DFT results

r²SCAN+rVV10 run on Fm-3m ScAs(100) on R-3c CaCO3(10-14) finished: shortest film–substrate distance = 2.19 Å, interface dipole = 1.09 eV
HSE06+BSE run on CBrN [Imm2] finished: exciton binding energy (lowest direct state) = 2.790 eV, spectral position of the lowest-energy bright exciton = 5.466 eV, 589 nm refractive index with excitonic contributions included = 1.757
PBEsol run on Ti4Mn6AlGe [P-3m1] finished: formation energy per atom = -0.3 eV per atom
HSE06 run on Lu₂RuTiO₇ [Fd3̄m, cubic], statistically disordered mixed crystal finished: computed E_gap = 2.0 eV
r²SCAN run on tetragonal Mg₂N₄SiSn [I4̄2m, tetragonal] (remark: without LO-TO splitting) finished: highest Γ-point phonon frequency = 780 cm^-1
r²SCAN+U run on double perovskite Ca₂CoO₆Te finished: ρ_calc = 5.11 g/cm^3, E_hull (compound itself excluded from the hull) = -16 meV per atom
r²SCAN+U run on monoclinic Cs₂₃O₃₅Ti₁₂ [Cm, monoclinic] finished: mean atomic volume = 23 A^3/atom
r²SCAN run on orthorhombic CaZn₅ [Pnma, orthorhombic] finished: shortest Zn–Zn bond length = 2.50 Å, distance between the nearest calcium and zinc atoms = 3.10 Å
r²SCAN shifted to the HSE06 gap run on monoclinic Cu₂C₅NH₄SCl [Pc, monoclinic] finished: refractive index n at 35° from [100] (λ = 589 nm) = 1.93, 589 nm refractive index for polarization 32° off the c-axis = 2.13, refractive index along the b axis at 589 nm = 2.40
r²SCAN+rVV10 with HSE06 band edges run on PrScO₃ (001) (Pnma) grown on InP (110) (F4̄3m) (remark: 4f levels left out) finished: valence-band edge of PrScO₃ above that of InP = -2.42 eV, conduction-band edge of PrScO₃ above that of InP = 2.26 eV
r²SCAN+rVV10 run on tetragonal Cu₂Ni₅Ti [I4/mmm, tetragonal], biaxial ε∥ = -1.6%, (001) plane finished: strain energy per atom = 3.682 meV per atom, half-trace of the in-plane stress tensor (compression negative) = -3.362 GPa
r²SCAN+U run on triclinic CrMn₃O₂₄P₆Te₂ [P1, triclinic] finished: stiffness coefficient c45 = -1.3 GPa, stiffness coefficient c46 = 3.6 GPa, stiffness coefficient c56 = -12.8 GPa
linear response in r²SCAN run on monoclinic HfNZr₄ [C2/c, monoclinic] finished: dimensionless e-ph coupling constant = 0.38
HSE06 run on orthorhombic InS₃Sc [Cmc2₁, orthorhombic] finished: computed Eg (direct) = 3.07 eV, bandgap calculated with spin–orbit coupling (SOC) = 2.97 eV, ρ_calc = 3.37 g/cm^3, E_hull (compound itself excluded from the hull) = 30 meV per atom
r²SCAN run on tetragonal Fe₃In₁₆La₄ [P4/mmm, tetragonal] finished: electron occupation of the 5d subshell per lanthanum atom = 2.4, La 5d-band center vs. EF (occupied states) = -2.30 eV, electron occupation of the 4f subshell per lanthanum atom = 0.1, La 4f-band center vs. EF (occupied states) = -1.28 eV, electron occupation of the 3d subshell per iron atom = 6.7, Fe 3d-band center vs. EF (occupied states) = -2.70 eV
rev-vdW-DF2 run on rhombohedral Al₃Pt₃Ti₂ [R3̄m, rhombohedral], 1/1 superlattice finished: electronic DOS in a window of about ±0.4 eV centered on the Fermi energy = 0.650 states/eV per atom
HSE06 run on rhombohedral Ir₇La₃Pd₂ [R3̄m, rhombohedral] finished: formation energy per atom = -0.6 eV per atom
r²SCAN run on triclinic AuO₆Sc₃ [P1̄, triclinic] finished: √⟨u²⟩ per Cartesian component for Au at 0 K = 0.027 Å, √⟨u²⟩ per Cartesian component for Sc at 0 K = 0.042 Å, √⟨u²⟩ per Cartesian component for O at 0 K = 0.054 Å
r²SCAN run on orthorhombic AgBaGe₃Sr [Fmmm, orthorhombic] finished: resistivity–mean free path product along the worst axis = 176 ×10⁻¹⁶ Ω m²
HSE06 run on tetragonal Co₂Fe₈GaSn [I4/mmm, tetragonal] (remark: doubtful: it relaxed to a cell whose proportions differ from the given one's by over 8%) finished: formation energy per atom = -0.1 eV per atom
r²SCAN run on cubic ordered Ba₀.₇₅Sr₀.₂₅Au [Im3̄m, cubic] finished: EFG Vzz (Ba) = -2.84 ×10²¹ V/m², (Vxx − Vyy)/Vzz at the Ba site = 0.00, magnitude of CQ(Ba) = 16.2 MHz, highest nuclear quadrupole resonance frequency of barium = 8.09 MHz, EFG Vzz (Sr) = 0.00 ×10²¹ V/m²
r²SCAN+rVV10 run on monoclinic AsLa₆P₃S₂ [C2/m, monoclinic] finished: plasma frequency ωp = 3.64 eV, root mean square (RMS) electron velocity on the Fermi surface = 6.86 ×10⁵ m/s, figure of merit ρ0λ = 26.4 ×10⁻¹⁶ Ω m², minimum plasma energy ħω_p = 3.57 eV, ħω_p (max) = 3.74 eV, ρλ along the most favorable axis = 25.8 ×10⁻¹⁶ Ω m²
r²SCAN run on orthorhombic La₂S₅Zr [Pnma, orthorhombic] finished: bulk modulus B = 79 GPa
r²SCAN+rVV10 and r²SCAN run on AgGa2AsSe2 [I-4m2] finished: isotropic average of the electronic dielectric tensor = 9.35